Calculated properties

Ca2Mo2NO5 in P4/mmm, tetragonal | r2SCAN+rVV10 | unit cell volume (10 atoms) 119.8 Å³